Simulation summary

Compound & Space group & Theory & Result \\
\hline
Br4 Fr1 Rb3 & Cmmm, #65 & PBEsol & unit-cell volume (16 atoms) 680.0 Å³ \\
C4H3P3 & Pc, #7 & rVV10 & unit-cell volume 304.5 Å³; number of formula units Z 2 \\
Au3 Bi1 F18 Sb2 & Immm, #71 & PBEsol & unit-cell volume 991.9 Å³; number of formula units Z 2; volume per atom 20.66 Å³ \\
Ga1 Sc2 Te1 & P63/mmc, #194 & r2SCAN & unit-cell volume (8 atoms) 185.8 Å³; volume per atom 23.22 Å³ \\
ordered CuCoAs0.5Sb0.5 & P4mm, #99 & SevenNet-l3i5 (machine-learned potential) & unit-cell volume (6 atoms) 86.45 Å³ \\
Cr2Ni3AuPd2 & Fmmm & r2SCAN & unit-cell volume (Z = 4) 428.7 Å³; volume per atom 13.40 Å³ \\
Mo3 Ta2 W1 & P4/mmm, #123 & PBEsol & unit-cell volume 96.36 Å³; number of formula units Z 1; volume per atom 16.06 Å³ \\
Al1 Nb1 Ru3 Ti1 & Amm2, #38 & PBEsol & unit-cell volume (Z = 2) 171.6 Å³ \\
Ca1 Li5 Sn1 Zn5 & Cm, #8 & PET-MAD-S 1.6 (machine-learned potential) & unit-cell volume 421.9 Å³; number of atoms in the cell 24; volume per atom 17.58 Å³ \\
HfTi2Sb & I-4 & r2SCAN & unit-cell volume 634.2 Å³; number of atoms in the cell 32; volume per atom 19.82 Å³ \\
Mg1 Nb2 Si1 & P-1, #2 & r2SCAN & unit-cell volume 1423 Å³; number of formula units Z 20; volume per atom 17.79 Å³ \\
Pb1 Se1 Te1 Zn1 & R3m, #160 & vdW-DF & unit-cell volume (hexagonal axes) 388.8 Å³; number of formula units Z 3 \\
ordered Al0.75Ga0.25P0.5As0.5 & Amm2, #38 & r2SCAN-L & unit-cell volume 344.3 Å³; number of atoms in the cell 16 \\
F4 Na1 Y1 & R-3m, #166 & PET-MAD-S 1.6 (machine-learned potential) & unit-cell volume (hexagonal axes) 248.5 Å³; number of atoms in the cell 18; volume per atom 13.81 Å³ \\
O2 Pb1 & Fm-3m, #225 & rev-vdW-DF2 & unit-cell volume 155.3 Å³; number of formula units Z 4; volume per atom 12.94 Å³ \\
Au3 In3 Li4 Na2 & I-4m2, #119 & r2SCAN & unit-cell volume (Z = 2) 444.0 Å³ \\